Simulation summary

Li5InBr8 [F-43m] was studied in r²SCAN+rVV10, where its mean electron effective mass equals 0.32 electron masses.

Zn2HgSTe2 [Imm2] was studied in DFT (PBEsol), where its lowest optical phonon at the zone centre (negative if imaginary) equals 28.96 cm⁻¹.

orthorhombic BiMn(AsO4)2 [Imm2, #44] was studied in r2SCAN meta-GGA, where its sizes of spin moments (with spin-orbit coupling, Mn) equals 3.99 μB.

The (100) surface of LaSe2 [P4/nmm] (ending in LaSe2 over LaSe2) was studied in r²SCAN+rVV10, where its outer atoms move out from slab middle (La) equals -0.24 Å and its outer atoms move out from slab middle (Se) equals 0.07 Å.

Within r2SCAN meta-GGA, tetragonal CrCoRh4Ga2 [P4/mmm, #123] is found to have an interband ε2 (3 eV) of 18 and an interband ε2 (5 eV) of 6.6.

monoclinic Ce2AlVO6 [P21/c, #14] was studied in r²SCAN+U shifted to the HSE06 gap, where its refractive index at long wavelengths equals 2.09, its electronic permittivity equals 4.35, its refractive index at 589 nm equals 2.15, its birefringence at long wavelengths equals 0.054, its birefringence at 589 nm equals 0.075 and its Abbe number equals 17.

Within r2SCAN meta-GGA, monoclinic BaSr2Au8Sn3 [C2/m, #12] is found to have a states at the Fermi level of 0.37 per eV per atom.

Within r²SCAN with HSE06's shift, amorphous Ge–As–Te–Se (14 at.% Ge, 14 at.% As, 14 at.% Te and 58 at.% Se) (remark: a learned potential made the glass) is found to have a refractive index at 1550 nm of 2.775.

orthorhombic Ti6Nb2VZn3 [Cmmm, #65] was studied in HISS, where its volume equals 16.2 Å³ per atom.

Within HSE06 hybrid DFT, orthorhombic Pb7C3 [Imm2, #44] is found to have a calculated band gap of 0.00 eV.

Within r²SCAN+rVV10 shifted to the HSE06 gap, (O2)SnF5 [C2] is found to have a refractive index at long wavelengths of 1.67, an electronic permittivity of 2.79, a refractive index at 589 nm of 1.77, a birefringence at long wavelengths of 0.347, a birefringence at 589 nm of 0.469 and a Abbe number of 6.8.

Within r²SCAN+rVV10 with HSE06 band edges, a praseodymium dopant on a cadmium site in hexagonal CsCdBr3 [P63/mmc, #194] is found to have a zero phonon line (hole capture at charge 0) of 3.26 eV, a relaxation energy (hole capture at charge 0) of 1.25 eV, a mean phonon energy (hole capture at charge 0) of 15 meV, a lower bound on the Huang Rhys factor (hole capture at charge 0) of 85.7, a classical barrier to nonradiative capture (hole capture at charge 0) of 0.81 eV and an emission peak if radiative (hole capture at charge 0) of 2.01 eV.